We ran RPBE on the (221) surface of W5Pt3 [Cmmm] (remark: on (221), next to Pt and W) and found that its RPBE energy of N2 fragments coadsorbed on neighboring sites is -1.86 eV.